Calculated properties

Calculations on orthorhombic Ta-Co-Pd compound TaCoPd [Cmcm] with DFT-r2SCAN yield a bare conduction-electron plasma energy Ep of 3.15 eV, a lowest principal unscreened plasma frequency of 2.64 eV, a lowest plasmon energy of 12.99 eV, an opaque-surface solar absorptance α_sol of 46 %, a luminous transmittance of a 10 nm thick film of 17 % and a width of the hyperbolic frequency range of 0.00 eV.